PtLaBN in P4/nmm by GGA-PBEsol -> cell volume (8 atoms) 113.1 Å³, volume per atom 14.13 Å³
hexagonal-diamond germanium in P6₃/mmc by DFT-LDA -> cell volume 90.98 Å³, number of atoms in the cell 4
SrMg2ZnGa in I4mm by r²SCAN -> unit cell volume 240.9 Å³, number of atoms in the cell 10
SrLaTe2 in P4/nmm by GGA-PBE -> conventional cell volume 285.3 Å³, number of formula units Z 2
In4BiAs2Sb in C2 by MACE-MPA-0 (machine-learned potential) -> unit cell volume 1626 Å³, number of atoms in the cell 48
NaCo3O6 in Cm by r2SCAN+rVV10 -> volume of the unit cell 222.4 Å³, number of formula units Z 2
CdAg₂GeTe₂Se₂ in C2 by HSE -> unit cell volume 470.4 Å³, number of formula units Z 2
defect chalcopyrite cadmium indium telluride by r²SCAN -> conventional cell volume (14 atoms) 509.0 Å³
Zn₂₀Ge₂Si₁₈AsN₃₉ in P1 by r²SCAN -> conventional cell volume 848.0 Å³, number of formula units Z 1
RuNbPb₂O₆ in P4/mmm by GGA-PBE -> conventional cell volume 131.7 Å³, number of formula units Z 1
BiZnCa in I4/mmm by GGA-PBEsol -> unit cell volume 302.0 Å³, number of atoms in the cell 12
Sr2SnPbH12 in R-3 by r2SCAN-L -> unit cell volume (hexagonal axes) 552.4 Å³, number of atoms in the cell 48, volume per atom 11.51 Å³
Bi₂CuAuO₂Se₂ in P4̄m2 by MACE-MPA-0 (machine-learned potential) -> unit cell volume 149.6 Å³, number of atoms in the cell 8
SiGeN4 in P21/c by r²SCAN -> volume of the unit cell 94.73 Å³, number of formula units Z 2
Mn2AuInTe2O12 in P-1 by r2SCAN+U -> volume of the unit cell 225.9 Å³, number of atoms in the cell 18
Sr2Cu2ZnO2S2 in I4/mmm by r2SCAN+D3(BJ)-ATM -> unit cell volume 279.0 Å³, number of atoms in the cell 18
rozenite (FeSO₄·4H₂O) by r2SCAN+U+rVV10 -> volume of the unit cell 619.9 Å³, number of atoms in the cell 72, volume per atom 8.610 Å³
AlTa2Te4 in P21/c by r2SCAN+rVV10 -> conventional cell volume 740.3 Å³, number of atoms in the cell 28
thenardite-type silver sulphate by AM05 -> cell volume V (Z = 8) 833.8 Å³, volume per atom 14.89 Å³
Ga₂Tl₂SSe₃ in P3m1 by optB88-vdW -> cell volume V 227.6 Å³, number of formula units Z 1
ordered Ga₀.₅Al₀.₅Sb₀.₇₅As₀.₂₅ in R3m by PET-OMAD-S (machine-learned potential) -> unit cell volume (hexagonal axes, 24 atoms) 656.9 Å³
Mn₅Ni₂O₁₂ in P1̄ by GGA-PBE -> conventional cell volume 191.3 Å³, number of formula units Z 1, volume per atom 10.07 Å³
ZnCo₄Si₃ in R3 by r²SCAN -> cell volume (hexagonal axes) 263.3 Å³, number of formula units Z 3
Mo2Rh3Ni in P-6m2 by r²SCAN (remark: doubtful) -> volume of the unit cell 83.49 Å³, number of formula units Z 1, volume per atom 13.92 Å³